First-principles data

r2SCAN+rVV10 gives C5H5Ag2Cl2NS (P21/c) a cell volume V of 818.6 Å³ and a number of formula units Z of 4. PBEsol gives VIr2Rh (P4/mmm) a cell volume V of 54.04 Å³ and a number of atoms in the cell of 4. PET-OMAD-S (machine-learned potential) gives Sc2Al6AsP3 (Amm2) (remark: doubtful: it relaxed to a cell whose proportions differ from the given one's by over 8%) a cell volume V (24 atoms) of 403.8 Å³. LDA gives TiMoCN (P3m1) a cell volume V (4 atoms) of 38.27 Å³. SevenNet-l3i5 (machine-learned potential) gives CrMoC (P3m1) a cell volume V (Z = 1) of 34.27 Å³. r2SCAN predicts that Sc4ZrNb3Al6 (P6mm) has a cell volume V (Z = 1) of 260.3 Å³. PBEsol predicts that LiSr2CuO4 (P4/mmm) has a cell volume V (Z = 1) of 103.0 Å³. r2SCAN+rVV10 gives CoPS (Pmn21) a cell volume V of 80.08 Å³ and a number of atoms in the cell of 6. HSE06 predicts that Rb5Ti4O6F9 (Cm) has a cell volume V of 1427 Å³, a number of atoms in the cell of 96 and a volume per atom of 14.86 Å³. SevenNet-0 (machine-learned potential) gives potassium iodate (Pmn21) a cell volume V (10 atoms) of 187.0 Å³. r2SCAN+rVV10 gives K3TaTe4 (I-43m) a cell volume V of 605.3 Å³, a number of formula units Z of 2 and a volume per atom of 37.83 Å³. vdW-DF-C09 gives K4H2O2BrCl (Pm) a cell volume V of 211.6 Å³, a number of atoms in the cell of 10 and a volume per atom of 21.16 Å³. MACE-MPA-0 (machine-learned potential) predicts that PtGa2SnO6 (R3) has a cell volume V (hexagonal axes) of 348.6 Å³ and a number of atoms in the cell of 30. PBEsol predicts that InAl3N4 (P3m1) has a cell volume V of 93.18 Å³, a number of formula units Z of 1 and a volume per atom of 11.65 Å³. r2SCAN predicts that Sr2ScBiO6 (R-3) has a cell volume V (hexagonal axes) of 418.1 Å³ and a number of formula units Z of 3. r2SCAN+rVV10 predicts that MgCd2S3 (Cmc21) has a cell volume V of 579.4 Å³ and a number of atoms in the cell of 24. LDA gives ordered Ge0.25Si0.75C (Pmm2) a cell volume V of 86.59 Å³ and a number of atoms in the cell of 8. r2SCANh gives SrGe(PO4)2 (C2/m) a cell volume V (Z = 2) of 291.1 Å³ and a volume per atom of 12.13 Å³. r2SCAN+U predicts that FePd15O16 (Fmmm) has a cell volume V of 1600 Å³, a number of atoms in the cell of 128 and a volume per atom of 12.50 Å³. PBE predicts that antifluorite disodium sulfide has a cell volume V (Z = 4) of 284.4 Å³ and a volume per atom of 23.70 Å³. r2SCAN predicts that sodium cobalt diphosphate (P-1) has a cell volume V (24 atoms) of 275.5 Å³. r2SCAN+rVV10 predicts that delta-yttrium(II) hydride (Fm-3m) has a cell volume V of 139.7 Å³ and a number of atoms in the cell of 12. RPBE gives EuGa2Se4 (Fddd) a cell volume V (224 atoms) of 6420 Å³. LDA predicts that MnRh2Al (P4/mmm) has a cell volume V of 51.44 Å³ and a number of atoms in the cell of 4.